Simulation summary

Crystal; Space group; Functional; Unit cell volume (hexagonal axes) [Å³]; Number of atoms in the cell
Ba1 In1 Ir1 Zn1; No. 160; BLYP; 330.4; 12